{"formula": "monoclinic AlIn2N4Sc", "sg": "P2/m", "xc": "PET-OMAD-S (machine-learned potential)", "unit cell volume [Å³]": 89.41, "number of formula units Z": 1, "volume per atom [Å³]": 11.18}
{"formula": "trigonal Br6LiMoNa", "sg": "P-31c", "xc": "r2SCAN+U+rVV10", "unit cell volume [Å³]": 489.6, "number of formula units Z": 2, "volume per atom [Å³]": 27.20}
{"formula": "trigonal AsGa2In2P3", "sg": "P3m1", "xc": "r2SCAN", "unit cell volume [Å³]": 188.7, "number of atoms in the cell": 8, "volume per atom [Å³]": 23.59}
{"formula": "rhombohedral BiSScTe2", "sg": "R3m", "xc": "MACE-MPA-0+D3(BJ) (machine-learned potential)", "unit cell volume (hexagonal axes, 15 atoms) [Å³]": 413.9}
{"formula": "trigonal PdReTe4", "sg": "P-3m1", "xc": "rev-vdW-DF2", "unit cell volume [Å³]": 151.5, "number of formula units Z": 1}
{"formula": "monoclinic Co5CuLi4O12", "sg": "C2", "xc": "r2SCAN+U", "unit cell volume (44 atoms) [Å³]": 395.1}
{"formula": "monoclinic Cl6Ge2Sr", "sg": "C2/m", "xc": "r2SCAN+rVV10", "unit cell volume (18 atoms) [Å³]": 480.1}
{"formula": "Ag3TeSeS2F", "sg": "Cm", "xc": "SevenNet-0 (machine-learned potential)", "unit cell volume [Å³]": 390.3, "number of formula units Z": 2, "volume per atom [Å³]": 24.39}
{"formula": "rhombohedral MgO6Zn5", "sg": "R3", "xc": "MACE-MPA-0 (machine-learned potential)", "unit cell volume (hexagonal axes, Z = 3) [Å³]": 445.0}
{"formula": "orthorhombic BaGe3Pd", "sg": "Fmm2", "xc": "PBEsol", "unit cell volume [Å³]": 422.7, "number of formula units Z": 4}
{"formula": "tetragonal AgCdCu", "sg": "I4mm", "xc": "HSE06", "unit cell volume [Å³]": 100.4, "number of atoms in the cell": 6}
{"formula": "monoclinic CdHg3SeTe3", "sg": "Cm", "xc": "PBEsol", "unit cell volume [Å³]": 526.3, "number of atoms in the cell": 16}
{"formula": "trigonal CuNiSn2", "sg": "P-3m1", "xc": "SevenNet-0 (machine-learned potential)", "unit cell volume (Z = 3) [Å³]": 220.3}
{"formula": "tetragonal In2LuO6Sc", "sg": "I-42m", "xc": "SevenNet-l3i5+D3(BJ) (machine-learned potential)", "unit cell volume [Å³]": 256.4, "number of atoms in the cell": 20}
{"formula": "tetragonal CsHS", "sg": "I4mm", "xc": "LDA", "unit cell volume (6 atoms) [Å³]": 177.2, "volume per atom [Å³]": 29.53}
{"formula": "tetragonal H5K2Pd", "sg": "P4/mmm", "xc": "r2SCAN", "unit cell volume (8 atoms) [Å³]": 125.6}